ScC2 (space group P6/mmm)
functional: revPBE
conventional cell volume: 25.58 Å³
number of atoms in the cell: 3

Pb2RuTiO6 (space group I4/m)
functional: MACE-MPA-0 (machine-learned potential)
conventional cell volume: 253.2 Å³
number of atoms in the cell: 20
volume per atom: 12.66 Å³

V2MoCr (space group Fm-3m, No. 225)
functional: r2SCAN
conventional cell volume: 212.0 Å³
number of atoms in the cell: 16

NdTe$_2$ (space group No. 129)
functional: PBE
conventional cell volume (Z = 2): 186.6 Å³